| Formula | Space group | System | Functional | Result |
|---|---|---|---|---|
| Ag3VTe4 | P-43m | interstitial H | the study of a defect (r²SCAN, against HSE06's band edges) | defect formation energy at mid-gap under the most favorable growth conditions 1.48 eV |
| RhSc3O6 | R-3 | rhodium antisite on the scandium site (RhSc) | the study of a defect (r²SCAN, against HSE06's band edges) | defect formation energy at mid-gap under the most favorable growth conditions 0.95 eV; mid-gap defect formation energy minimised over sites and allowed chemical potentials 0.95 eV |
| AlInN2 | Pna21 | hydrogen at an interstitial site (H_i) | the study of a defect (r²SCAN, against HSE06's band edges) | defect formation energy at mid-gap under the most favorable growth conditions 0.83 eV |
| Hg2ZnSe3 | Cc | interstitial Be | the study of a defect (r²SCAN+rVV10, against HSE06's band edges) | defect formation energy at mid-gap under the most favorable growth conditions 0.77 eV; interstitial E_f at EF = Eg/2 (elemental chemical potential) -0.61 eV |
| MgSr3Si2O8 | C2/c | gold at an interstitial site (Au_i) | the study of a defect (r²SCAN, against HSE06's band edges) | defect formation energy at mid-gap under the most favorable growth conditions 4.38 eV; Au_i formation energy (EF at midgap, elemental Au reference) 4.38 eV |
| TiNF | Pmmn | substitutional chromium impurity at the titanium site (CrTi) | the study of a defect (r²SCAN+rVV10, against HSE06's band edges) | defect formation energy at mid-gap under the most favorable growth conditions 0.62 eV |
| Cd2Ge2AsP3 | C2 | interstitial Se | the study of a defect (r²SCAN, against HSE06's band edges) | defect formation energy at mid-gap under the most favorable growth conditions 2.87 eV; interstitial E_f at EF = Eg/2 (elemental chemical potential) 1.75 eV |
| ZnCu2SiTe2S2 | C2 | substitutional antimony impurity at the tellurium site (SbTe) | the study of a defect (r²SCAN, against HSE06's band edges) | defect formation energy at mid-gap under the most favorable growth conditions 0.94 eV |